DFT results

compound  space group  method  result
orthorhombic MgZn3O4  Amm2  GGA-PBEsol  hole mass (harmonic mean over directions) 0.609 m_e
orthorhombic C2H2N2Se  Cmcm  r²SCAN+D4  density 2.38 g/cm³; energy above competing phases 368 meV/atom
tetragonal Ca2NiRhH5  P4/mmm  GGA-PBEsol  formation energy -0.56 eV per atom
tetragonal Ir2RhPt  I4/mmm  LDA  density of states within about 0.2 eV of the Fermi level 1.260 states/eV per atom; mean Fermi velocity 4.513 10⁵ m/s